Computed values

When GdScCl6 (R-3) is calculated with r2SCAN meta-GGA, the conventional cell volume (hexagonal axes, 24 atoms) is 644.4 Å³.